* monoclinic RbMnPO4 (P2_1): r2SCAN+U electron mass (at 19° from [10−1]) 0.52 m_e, electron mass (across that direction) 0.50 m_e